| Crystal | Space group | System | Theory | Result |
|---|---|---|---|---|
| InB3P4 | P-4m2 | - | DFT-PBEsol | lowest zone-centre optic mode frequency (negative when imaginary) 67.72 cm^-1; mean linear thermal expansivity at 300 K 2.591 ppm/°C; overall Grueneisen parameter (T = 300 K) 0.490; Cp at 300 K 141.92 J/(mol K); absolute entropy at 298.15 K 131.84 J/(mol K) |
| type-d potassium copper trifluoride (KCuF3) | - | - | r2SCAN, harmonic | r²SCAN-calculated S_vib at 298 K 144.5 J/(mol K); lowest cell-doubling phonon frequency (r2SCAN, negative if imaginary) 56 cm^-1; highest q = 0 phonon frequency from the analytic part of the r2SCAN dynamical matrix 493 cm^-1; mean vibrational frequency from the r²SCAN functional 221 cm^-1; r2SCAN ZPE 41.0 meV per atom; wavenumber of the largest imaginary mode at the r²SCAN level (written as negative, 0 if absent) 0 cm^-1 |
| SrCsAs | P4/nmm, #129 | element: Cs | r2SCAN+rVV10, harmonic | ω_upper/ω_lower of the lowest phonon gap (r2SCAN, 1 if none) 1; r2SCAN ZPE 16.8 meV per atom; r²SCAN-calculated S_vib at 298 K 150.6 J/(mol K); harmonic heat capacity CV at 298 K (r2SCAN) 73.2 J/(mol K); average vibrational frequency of Cs (r2SCAN) 44 cm^-1; RMS displacement of Cs along one axis at 298 K (r2SCAN+rVV10) 0.211 Å |
| AlScYN3 | P3m1, #156 | - | PET-OMAD-S (machine-learned potential) | absolute entropy at 298.15 K 100.68 J/(mol K) |